DFT results

compound  symmetry  system  functional  remark  result
cubic Nb3Rh  Fm-3m  -  HSEsol  -  lowest optical phonon at the zone centre (negative if imaginary) 177.7 cm⁻¹
melt-quenched amorphous Zr0.55Hf0.45O2  -  -  r2SCAN  a learned potential made the glass  static dielectric constant 20.584
trigonal In2GaAs2Sb  P-3m1  +3.38% shear strain between [0001] and [1-100]  HISS+SOC  -  calculated band gap 0.0 eV
orthorhombic barium hexafluorotitanate (BaTiF6)  Cmme  -  HSE06+BSE  -  binding energy of the lowest direct exciton 2.117 eV; energy of the lowest bright exciton 4.220 eV; refractive index at 589 nm with excitons 1.740